Simulation summary

lithium chloride (LiCl) (P63mc, no. 186)
functional: r2SCAN meta-GGA
remark: signs depend on the cell's orientation
NLO coefficient d33: -0.52 pm/V
NLO coefficient d31: 0.12 pm/V